Q: What does DFT (PBE) give for orthorhombic Ga4P3As in Amm2?
A: The unit cell volume is 344.4 Å³ and the number of formula units Z is 2.

Q: What does MS2 give for rhombohedral Sb in R-3m?
A: The unit cell volume (hexagonal axes, 6 atoms) is 176.7 Å³.

Task: estimate the r2SCAN meta-GGA result for orthorhombic Al5GaFe4 in Pmmm.
Answer: unit cell volume (10 atoms) 129.4 Å³

Q: What does r2SCAN meta-GGA give for tetragonal AlPd5Te in P4/mmm?
A: The unit cell volume (7 atoms) is 117.0 Å³.

Q: What does r2SCAN meta-GGA give for RbNaCoMnSe3 in C2?
A: The unit cell volume is 818.4 Å³, the number of atoms in the cell is 28 and the volume per atom is 29.23 Å³.

Task: estimate the HSE06 hybrid DFT result for tetragonal BeZnO2 in I-42d.
Answer: unit cell volume 143.8 Å³ and number of atoms in the cell 16

Q: What does DFT (PBEsol) give for monoclinic Ge5SiN8 in Pm?
A: The unit cell volume (14 atoms) is 170.9 Å³.

Task: estimate the r²SCAN+rVV10 result for tetragonal CuK5O2S in P4/mmm.
Answer: unit cell volume 233.0 Å³ and number of formula units Z 1

Task: estimate the SevenNet-l3i5 (machine-learned potential) result for V4CrW in P2/m.
Answer: unit cell volume (6 atoms) 80.69 Å³

Task: estimate the r²SCAN+rVV10 result for monoclinic GeSb3Te6 in P21/m.
Answer: unit cell volume 655.4 Å³ and number of atoms in the cell 20

Task: estimate the HISS result for monoclinic SnCdAg2Se4 in Pm.
Answer: unit cell volume 226.6 Å³ and number of formula units Z 1

Task: estimate the r2SCAN meta-GGA result for rhombohedral Nb13Yb6C18 in R-3.
Answer: unit cell volume (hexagonal axes, Z = 3) 1374 Å³

Q: What does r2SCAN meta-GGA give for monoclinic BiCuY4 in P21/m?
A: The unit cell volume is 341.0 Å³, the number of formula units Z is 2 and the volume per atom is 28.42 Å³.

Q: What does PET-MAD-S 1.6 (machine-learned potential) give for monoclinic Sn2Ge3Si3 in Cm?
A: The unit cell volume is 393.5 Å³, the number of formula units Z is 2 and the volume per atom is 24.59 Å³.

Q: What does r2SCAN meta-GGA give for KOs2O6 in P-1?
A: The unit cell volume is 222.5 Å³ and the number of formula units Z is 2.

Q: What does OFR2 give for rhombohedral Os3V2Ti3 in R-3m?
A: The unit cell volume (hexagonal axes) is 340.8 Å³, the number of formula units Z is 3 and the volume per atom is 14.20 Å³.

Task: estimate the vdW-DF result for epsilon-FeSi.
Answer: unit cell volume (8 atoms) 91.82 Å³ and volume per atom 11.48 Å³

Task: estimate the r2SCAN meta-GGA result for Sr3CaRu2O9 in P21/c.
Answer: unit cell volume (Z = 4) 787.2 Å³ and volume per atom 13.12 Å³

Task: estimate the OFR2 result for hexagonal CrZr6Sb2 in P-62m.
Answer: unit cell volume 189.8 Å³, number of atoms in the cell 9 and volume per atom 21.08 Å³

Q: What does HISS give for Y4PSbBi2 in P2/m?
A: The unit cell volume is 229.1 Å³ and the number of formula units Z is 1.

Task: estimate the DFT-LDA result for cubic K in Fm-3m.
Answer: unit cell volume 247.2 Å³ and number of atoms in the cell 4

Task: estimate the DFT (PBE) result for trigonal AlGaAs2 in P3m1.
Answer: unit cell volume 95.41 Å³ and number of formula units Z 1

Task: estimate the MACE-MPA-0+D3(BJ) (machine-learned potential) result for Sr2HfPbO6 in P4/mmm.
Answer: unit cell volume 146.3 Å³, number of formula units Z 1 and volume per atom 14.63 Å³

Task: estimate the r²SCANh result for tetragonal LaCaH5 in P4/mmm.
Answer: unit cell volume (Z = 1) 81.83 Å³